Calculated properties

BaBiAuTe3 (P21/m) was studied in r2SCAN+rVV10, where its volume equals 33.9 Å³/atom. AlSi<sub>2</sub>Sr (P-3m1, No. 164) was studied in r2SCAN, where its states at the Fermi level per eV per atom of its element (Sr 4d) equals 0.21, its states at the Fermi level per eV per atom of its element (Al 3p) equals 0.024 and its states at the Fermi level per eV per atom of its element (Si 3p) equals 0.15. Within r2SCAN+U, Mg<sub>14</sub>NiO<sub>16</sub>Zn (Pmmm, No. 47) is found to have an energy above hull of 6 meV/atom and a density of 4.02 g/cm³. Within PBEsol + SOC, MnPtTi<sub>2</sub> (P4/mmm, No. 123) is found to have a superconducting temperature at other mu star (0.10) of 2.0 K and a superconducting temperature at other mu star (0.16) of 0.66 K.